Computed values

Within optB88-vdW, LaPtP (space group I4$_{1}$md, #109) is found to have an electronic DOS in a window of about ±0.2 eV centered on the Fermi energy of 0.467 states/eV per atom.
CaLa$_{2}$Ni$_{3}$Pt$_{6}$ (space group R-3m, #166) was studied in DFT (r2SCAN), where its Pt 5d orbital occupancy per atom equals 9.0 and its occupied Pt 5d band centre relative to E$_{F}$ equals -3.61 eV.
Within DFT (r2SCAN), BaFe$_{2}$P$_{2}$ (space group I4/mmm, #139) (remark: metallic, and in good metals electrons carry most of the heat) is found to have a B/G of 1.37, a speed of longitudinal sound waves of 4.82 km/s, a transverse sound velocity of 2.93 km/s, a Debye sound velocity v$_{D}$ of 3.24 km/s, a T$_{Debye}$ of 360 K and a κ$_{L}$,min of 0.83 W m-1 K-1.
C$_{2}$H$_{12}$N$_{6}$O$_{8}$S$_{2}$Zn (space group I-42d, #122) was studied in r²SCAN+rVV10, where its theoretical density equals 2.01 g cm⁻³.
TlSrInTe$_{3}$ (space group Cmcm, #63) was studied in r²SCAN+rVV10, where its formation energy relative to the convex hull equals 66 meV/atom, its crystal binding energy relative to isolated atoms equals 3.34 eV atom⁻¹, its theoretical density equals 6.04 g cm⁻³ and its formation energy E$_{f}$ calculated with spin–orbit coupling (SOC) equals -0.904 eV atom⁻¹.
Within r²SCAN+rVV10, Sr$_{3}$Hg$_{2}$Sb$_{4}$ (space group C2/m, #12) is found to have a DOS at E$_{F}$ with SOC of 0.14 per eV per atom.
Hg$_{2}$ZnSTe$_{2}$ (space group I-4m2, #119) was studied in DFT-LDA, where its volume per atom equals 28.1 Å³ per atom.
ScNiGe$_{2}$ (space group R-3m, #166) was studied in DFT (r2SCAN), where its mean atoms-in-molecules (AIM) charge on Sc equals 1.53 e, its mean atoms-in-molecules (AIM) charge on Ni equals -0.39 e and its mean atoms-in-molecules (AIM) charge on Ge equals -0.57 e.
The (11-1) surface of BiNbO4 (space group C2/c) (ending in O (out of BiO) over Bi (out of BiO) and O) was studied in DFT (r2SCAN), where its surface relaxation Δz of the outer O atoms (relative to the slab center, outward positive) equals -0.10 Å.
Within DFT (r2SCAN), baddeleyite-type ScOF is found to have a Fröhlich coupling constant α for electrons of 4.81, an E$_{b}$ (electron polaron) of 404 meV, a dimensionless Fröhlich hole–phonon coupling constant of 4.44, a binding energy E$_{pol}$ of a hole polaron of 368 meV and a ⟨ħω_LO⟩ of 78 meV.
Holes in CuAu-ordered Ga2AsP (space group P-4m2) was studied in r²SCAN + SOC, where its thermopower at 600 K for a doping level of 1e+18 cm⁻³ equals 578 μV/K, its thermopower at 600 K for a doping level of 1e+19 cm⁻³ equals 382 μV/K, its thermopower at 600 K for a doping level of 1e+20 cm⁻³ equals 204 μV/K and its thermopower at 600 K for a doping level of 1e+21 cm⁻³ equals 77 μV/K.
Within r²SCAN+U, AgCu$_{2}$SiF$_{8}$ (space group P-1, #2) is found to have an electric field gradient V$_{zz}$ at Si of -0.45 ×10²¹ V/m² and an EFG asymmetry parameter η at the Si site of 0.11.
BaPdCdGa (space group R3m) (-2% uniaxial strain along [0001]) was studied in r²SCAN+SOC, where its electronic DOS in a window of about ±0.2 eV centered on the Fermi energy equals 0.580 states/eV per atom, its Fermi-surface average of v$_{F}$ equals 4.943 10⁵ m/s, its elastic strain energy equals 1.484 meV/atom and its uniaxial normal stress (compression negative) equals -0.873 GPa.
Ag$_{2}$CdSiSe$_{4}$ (space group I-42m, #121) was studied in r²SCAN+rVV10, where its theoretical density equals 5.52 g cm⁻³, its energy above the convex hull of competing phases equals 30 meV/atom and its crystal binding energy relative to isolated atoms equals 3.32 eV atom⁻¹.
Within DFT (PBEsol), IrRh (space group P4/mmm, #123) is found to have a volume per atom of 13.8 Å³ per atom.
Within DFT (r2SCAN), Sc$_{5}$HfIr$_{6}$ (space group Immm, #71) is found to have an ε$_{2}$^inter(0.5 eV) of 64, an ε$_{2}$^inter(0.75 eV) of 33, an ε$_{2}$^inter(1 eV) of 30, an ε$_{2}$^inter(1.25 eV) of 30, an ε$_{2}$^inter(1.5 eV) of 24 and an ε$_{2}$^inter(2 eV) of 12.
The (1 1 0) surface of TiNbO$_{4}$ (space group I4$_{1}$md, #109) (7.1 Å film) was studied in hybrid DFT (HSE06) (remark: doubtful: it includes the strain energy of another functional's geometry), where its surface energy per unit area equals 0.57 J m⁻².
Within r²SCAN+rVV10 shifted to the HSE06 gap, C$_{17}$H$_{22}$O$_{5}$S (space group P1, #1) is found to have a static refractive index n(0) of 1.70, an ion-clamped dielectric constant of 2.89, a n(589 nm) of 1.73, a long-wavelength birefringence of 0.178, an optical anisotropy Δn (589 nm) of 0.203 and an Abbe value of 32.
The (0 2 3) surface of Ti$_{4}$CN$_{2}$ (space group Cmcm, #63) was studied in r²SCAN+rVV10, where its electron work function equals 3.67 eV.
Mg$_{2}$Co$_{5}$NiB$_{2}$ (space group P4/mbm, #127) was studied in DFT (r2SCAN), where its electric field gradient V$_{zz}$ at Mg equals 0.56 ×10²¹ V/m², its EFG asymmetry parameter η at the Mg site equals 0.76, its abs(C$_{Q}$) for Mg equals 2.69 MHz, its highest Mg NQR frequency equals 0.742 MHz, its electric field gradient V$_{zz}$ at Ni equals -3.48 ×10²¹ V/m² and its EFG asymmetry parameter η at the Ni site equals 0.00.
Within r²SCAN+rVV10, C$_{22}$H$_{29}$BO$_{4}$ (space group P1, #1) is found to have a splitting of the top two valence bands of 0.56 eV.
ZrPd2Al5 (space group I4/mmm) was studied in DFT (r2SCAN), where its mean interband ε″ (800–2500 nm) equals 25.
Within DFT (r2SCAN), Zr$_{13}$Co$_{2}$ (space group P-1, #2) is found to have a partial DOS of Zr 4d states at E$_{F}$ per eV and Zr atom of 0.92 and a partial DOS of Co 3d states at E$_{F}$ per eV and Co atom of 0.49.
Within HSE06 + SOC, holes in SbAsO4 (space group P21/m) is found to have a peak thermoelectric power factor per relaxation time at 300 K of 24 ×10¹⁰ W/(m K² s), a peak thermoelectric power factor per relaxation time at 600 K of 55 ×10¹⁰ W/(m K² s) and a peak thermoelectric power factor per relaxation time at 900 K of 79 ×10¹⁰ W/(m K² s).